Compound & Space group & System & Theory & Remark & Result \\
\hline
I4/mcm Ir3Si(101) on P63/mmc Sc2O2S(0001) & - & - & r2SCAN+rVV10 & - & shortest interatomic distance across the interface 1.79 Å; interface dipole Δ 0.961 eV \\
Mg2Ga2Al3 & C2/m & - & r2SCAN meta-GGA & - & optical dielectric constant (real part, 633 nm) -15; ε_2 at 633 nm 46 \\
CdHg5Se2Te4 & Cm & - & r2SCAN meta-GGA & - & softest optical mode frequency at q = 0 (negative if unstable) 18.05 cm-1 \\
Zr4InGe7 & I-4m2 & - & r2SCAN meta-GGA & - & modulus of rigidity 75.1 GPa; modulus of elasticity 185 GPa; Poisson coefficient 0.23; theoretical density 7.32 g/cm^3; bulk modulus of elasticity 113 GPa; universal anisotropy index A^U 0.21 \\
Cu2HfSe3 & C2/m & Hf on Cu's site, site 4i at 0.04 0 0.16 & r2SCAN with HSE06 band edges & further charges may be stable & transition level ε(3+/2+) measured from the VBM 0.50 eV; transition level ε(3+/2+) measured down from the CBM 0.77 eV \\
Hf3Zr2Si4 & P2_1/c & - & r2SCAN meta-GGA & - & electric field gradient V_zz at Zr -3.38 ×10²¹ V/m²; EFG asymmetry parameter η at the Zr site 0.69; magnitude of C_Q(Zr) 14.4 MHz; highest-frequency Zr NQR line 4.01 MHz \\
BaSr3Ce2O6 & C2 & - & PBEsol+SOC & - & total magnetic moment per atom 0.2 Bohr magnetons per atom \\
ScTi2W & Fm-3m & - & r2SCAN meta-GGA & - & theoretical density 7.57 g/cm^3; formation energy with respect to competing phases 164 meV atom⁻¹; cohesion energy 5.20 eV atom⁻¹; D(E_F) 1.02 per eV per atom \\
rhodium germanide deposited on germanium(111) & - & - & r2SCAN with HSE06 band edges & - & electron barrier height 0.73 eV; hole barrier height -0.07 eV \\
K2Zn(NH2)4 & P-1 & - & r2SCAN meta-GGA & - & average phonon frequency of the K atoms 120 cm-1; average phonon frequency of the Zn atoms 155 cm-1; average phonon frequency of the N atoms 438 cm-1; average phonon frequency of the H atoms 1590 cm-1 \\
La2IrPdP2 & P-6m2 & - & r2SCAN meta-GGA & - & 450 nm reflectance 39 %; 550 nm reflectance 34 %; 633 nm reflectance 41 %; 650 nm reflectance 41 % \\
elpasolite Cs2KScCl6 & Fm-3m & - & r2SCAN+rVV10 & - & electron DOS mass m_de 11 mₑ; electron effective density of states (Nc) at 300 K 8.8e+20 cm⁻³; spacing of the two lowest CBs 0.00 eV; hole effective mass m_h* 3.0 mₑ; effective hole mass for density of states calculations 10 mₑ; hole effective density of states (Nv) at 300 K 8.5e+20 cm⁻³ \\
CsCuCdS2 & Cmme & - & HSE06 hybrid DFT & - & total magnetic moment per atom 0.0 Bohr magnetons per atom \\
HgZnTe2 & Cm & negative charge carriers (e⁻) & HSE06+SOC & - & (PF/τ)_max (900 K, abs(S) ≥ 100 μV/K) 4.8 ×10¹⁰ W/(m K² s) \\
Sc2InGaO6 & R3 & +1.5% uniaxial strain along [11-20] & mBJ & doubtful & hole effective mass (harmonic mean over directions) 2.453 mₑ \\
BiSn4S7 & Cm & - & r2SCAN+rVV10 & - & 6s orbital population per Bi atom (occupied states) 1.9; bismuth 6s band centre (filled states only, Fermi level at zero) -11.08 eV; 6p orbital population per Bi atom (occupied states) 2.2; 5s orbital population per Sn atom (occupied states) 1.6; tin 5s band centre (filled states only, Fermi level at zero) -6.65 eV; 5p orbital population per Sn atom (occupied states) 1.8 \\
Mg2(BO3)F & Pnma & Mg vacancy, site 4c at 0.13 0.25 0.57 & r2SCAN with HSE06 band edges & further charges may be stable & transition level ε(-/2-) measured from the VBM 2.82 eV; transition level ε(-/2-) measured down from the CBM 3.72 eV \\
Sr6ZnIn5 & Cmmm & - & r2SCAN meta-GGA & - & avg. Bader vol. (Sr) 22.0 Å3; avg. Bader vol. (Zn) 37.2 Å3; avg. Bader vol. (In) 44.9 Å3 \\
Na3Co(CO3)2Cl & Fd-3 & - & r2SCAN+U & - & average on-site IFC (Na) 51 N/m; average on-site IFC (Co) 170 N/m; average on-site IFC (C) 884 N/m; average on-site IFC (O) 390 N/m; average on-site IFC (Cl) 40 N/m \\
MgLaCu & C2/m & at 2 GPa & r2SCAN meta-GGA & - & calculated bandgap 0.0 eV \\
Ni6SnS2 & I4mm & - & HSE06 hybrid DFT & - & maximum absolute local magnetic moment on Ni (atomic-sphere integration) 0.97 μ_B \\
Na3Bi2VSe6 & C2/m & - & r2SCAN+rVV10 & - & magnitude of m_s(V) with SOC 1.93 μ_B; net spin moment μ_S from a spin-orbit calculation 1.99 μB per formula unit \\
Zn2Sn2SbP3 & C2 & interstitial Cu & a hydrogen-like model (on r2SCAN+rVV10's band mass) & a hydrogen-like estimate & E_C − E_D 0.01 eV; depth of the defect's deepest level from the nearer band edge 0.01 eV \\
Na9LuSi4S12 & C2 & - & HSE06 hybrid DFT & - & calculated bandgap 3.8 eV \\
CaMg4Ag & Pmma & - & r2SCAN meta-GGA & - & average Bader charge of Ca 1.30 e; average Bader charge of Mg 0.63 e; average Bader charge of Ag -3.81 e \\
MoSn3Te8 & P3m1 & - & rev-vdW-DF2 & doubtful & total magnetic moment per atom 0.2 Bohr magnetons per atom \\
P6_3/mmc AuSn(10-11)/P4_2/mnm zinc antimonate (100) interface & - & - & r2SCAN+rVV10 & - & shortest interatomic distance across the interface 2.02 Å; interface dipole Δ -2.01 eV \\
KTl2NpF8 & I-4m2 & - & r2SCAN meta-GGA & - & convex hull distance ΔE_hull 51 meV atom⁻¹; cohesion energy 4.37 eV atom⁻¹; theoretical density 6.34 g/cm^3; formation energy with SOC -2.983 eV atom⁻¹ \\
Na2Cd3Br8 & C2/m & - & r2SCAN+rVV10 & - & Br a-axis RMS displacement at 298 K 0.171 Å; r.m.s. amplitude of vibration of bromine parallel to the b axis at 298 K 0.158 Å; rms displacement of Br along c at 298 K 0.164 Å \\
C4H14MoN2S4 & P-1 & - & r2SCAN+SOC & - & valence-band spin splitting 0.00 meV; valence-band spin-splitting coefficient α 0.00 eV Å; conduction-band spin splitting Δ_c 0.00 meV; CB spin-splitting coefficient α 0.00 eV Å \\
CrB-type ZrSi & - & - & HSE06+SOC & - & Seebeck coefficient α at 300 K without doping -11 uV/K; Seebeck coefficient α at 600 K without doping -21 uV/K; Seebeck coefficient α at 900 K without doping -30 uV/K \\
BiP5O14 & Pnma & - & r2SCAN meta-GGA & - & average electron effective mass 3.10 mₑ \\